## rhombohedral Hg3ZnSe3Te (R3m, #160)
r2SCAN+D3(BJ)-ATM results
average volume per atom: 28.7 Å³/atom

## tetragonal Zr2PtGa8 (P4/mmm, #123)
r²SCAN results
average volume per atom: 17.2 Å³/atom

## hexagonal LaNiP (P63/mmc, #194)
r²SCAN results
average volume per atom: 19.2 Å³/atom

## hexagonal Pd2AgAu3In3 (P-62m, #189)
r²SCAN results
average volume per atom: 18.1 Å³/atom

## orthorhombic Ca2RhNiZn (Imm2, #44)
HISS results
average volume per atom: 19.8 Å³/atom

## Sr2Cu6ZnAl (C2/m)
r²SCAN results
average volume per atom: 19.0 Å³/atom

## MnRh6Ir (P4/mmm)
r²SCAN results
average volume per atom: 13.8 Å³/atom

## SrCaLaBiO6 (Pc)
r2SCAN+rVV10 results
average volume per atom: 15.2 Å³/atom

## monoclinic CsCuCo2Cl6 (C2/c, #15)
r2SCAN+U+rVV10 results
average volume per atom: 24.9 Å³/atom

## tetragonal TiNbCN (P4mm, #99)
MACE-MPA-0 (machine-learned potential) results
average volume per atom: 10.6 Å³/atom

## trigonal La2Pt6Zn (P-3m1, #164)
PBEsol results
average volume per atom: 18.5 Å³/atom

## monoclinic Sr2GeAs2 (P21/c, #14)
r2SCAN+rVV10 results
average volume per atom: 27.4 Å³/atom

## rhombohedral KBa3BiO6 (R-3c, #167)
r²SCAN results
average volume per atom: 18.1 Å³/atom

## CdSn2O2Cl2 (C2/m)
rev-vdW-DF2 results
average volume per atom: 21.3 Å³/atom

## tetragonal ZrRh2Cu (P4/mmm, #123)
rev-vdW-DF2 results
average volume per atom: 15.0 Å³/atom

## TlCuS (P4/nmm)
rVV10 results
average volume per atom: 21.6 Å³/atom